Computed values

| Formula | Symmetry | Theory | Result |
|---|---|---|---|
| C3Y4 | I-43d, cubic | DFT-PBEsol | unit cell volume (28 atoms) 471.2 Å³ |
| hcp Ni | P63/mmc, hexagonal | DFT-r2SCAN | cell volume V 21.11 Å³; number of atoms in the cell 2 |
| Nb2CAl MAX phase | P63/mmc | r2SCAN+SOC | unit-cell volume 116.4 Å³; number of atoms in the cell 8 |
| AlAs6B5 | Amm2, orthorhombic | PET-OMat-S+D3(BJ) (machine-learned potential) | unit cell volume (Z = 2) 472.8 Å³; volume per atom 19.70 Å³ |